- Ba2Bi4CaIn2 in C2/m: DFT-HSE06 theoretical band gap E_g 0.00 eV
- InLaLiN4Nb in I-4: DFT-r2SCAN calculated density 5.83 g cm⁻³, signed distance to the hull of all other phases (positive above) 77 meV/atom, E_coh 5.13 eV/atom
- Al8Mo3 in C2/m, hole carriers: r2SCAN with spin–orbit coupling (remark: The undoped crystal's own electrons and holes change the coefficient by 10 μV/K or more up to 10²⁰ per cm³ at 300 K, up to 10²¹ at 600 K and up to 10²¹ at 900 K, and the second set's often at heavier doping and lower temperature too. Those values, of which some even have their sign reversed, hang on the overlap, and on giving electrons and holes the same relaxation time. HSE06 gives these bands a gap of 0.18 eV) S (600 K, doping 1e+18 cm⁻³) -44 μV K⁻¹, S (600 K, doping 1e+19 cm⁻³) -41 μV K⁻¹, S (600 K, doping 1e+20 cm⁻³) -6 μV K⁻¹, S (600 K, doping 1e+21 cm⁻³) 95 μV K⁻¹
- B2 MnZn: DFT-r2SCAN bulk modulus B_0 94 GPa
- MgPdGa2 in Cmcm: DFT-r2SCAN unscreened plasma energy of the conduction electrons 6.26 eV, lowest principal unscreened plasma frequency 5.13 eV, energy of the lowest-lying plasmon 14.72 eV, −Re(ε)/Im(ε) at a wavelength of 633 nm 0.72, solar energy absorption of an opaque layer 30 %, visible light transmittance of a 10 nm film 28 %
- Cd3MgS3Te in Pmn21, on the lattice of MgHg3S3Te: DFT-HSE06 theoretical band gap E_g 2.30 eV
- Gd3Lu5O12 in P1: DFT-r2SCAN lutetium 4f occupation number per atom 14, lutetium 4f band centre (filled states only, valence band top at zero) -1.69 eV, oxygen 2p occupation number per atom 4.9, oxygen 2p band centre (filled states only, valence band top at zero) -1.94 eV
- Eu2GeMoO8 in I-4: DFT-r2SCAN shortest Ge–O bond length 1.78 angstrom, shortest Mo–O bond length 1.78 angstrom, shortest Eu–O bond length 2.39 angstrom
- V2O2F3 in Cc: DFT-HSE06 theoretical band gap E_g 2.11 eV
- NiSc in Pnma: DFT-r2SCAN real part of the dielectric constant at a wavelength of 633 nm -5.3, optical dielectric constant (imaginary part, 633 nm) 20
- amorphous NbNiTiZr: DFT-r2SCAN (remark: a learned potential made the glass; not converged) absolute thermoelectric power at 300 K 1.9 μV K⁻¹
- C8H8Br2N4O2Re in C2/c: DFT-HSE06 theoretical band gap E_g 1.29 eV
- CaCd4Mg in C2/m: DFT-r2SCAN real part of the dielectric constant at a wavelength of 633 nm -17, optical dielectric constant (imaginary part, 633 nm) 18
- MgZn4Se2Te3 in R3m, +2% uniaxial strain along [1-100]: DFT-HSE06 (remark: without LO-TO splitting) maximum zone-center phonon frequency (no LO-TO splitting) 299 cm^-1
- Fe3MoV4 in Pmmm: DFT-r2SCAN vanadium 3d occupation number per atom 3.9, barycentre of the filled part of the V 3d band referenced to the Fermi energy -2.16 eV, molybdenum 4d occupation number per atom 5.5, barycentre of the filled part of the Mo 4d band referenced to the Fermi energy -2.55 eV, iron 3d occupation number per atom 6.7, barycentre of the filled part of the Fe 3d band referenced to the Fermi energy -2.98 eV
- layered hexagonal MgMoN2, +0.5% uniaxial strain along [11-20]: TASK orientationally averaged effective hole mass (harmonic average) 0.392 m_e